{"formula": "PtSe", "sg": "P42/mmc, tetragonal", "xc": "HSE", "calculated band gap [eV]": 0.9}
{"formula": "ThAsTe", "sg": "P4/nmm", "xc": "r2SCAN+rVV10", "V/N [Å3/atom]": 27}
{"formula": "Y2ZnMnO6", "sg": "C2/m, monoclinic", "case": "spins alternating (110) planes", "xc": "GGA-PBEsol", "highest spin moment of any atom [μB]": 2.392, "total energy relative to the ferromagnetically initialized calculation [meV per Mn atom]": -6.51}
{"formula": "LaAu5", "sg": "P4/mmm, tetragonal", "xc": "r2SCAN-L", "formation energy from the elements [eV atom⁻¹]": -0.4}